First-principles data

Au3SrZn2 (Cmcm) by r²SCAN -> interband imaginary permittivity ε″ at 3 eV 6.9, interband imaginary permittivity ε″ at 5 eV 4.9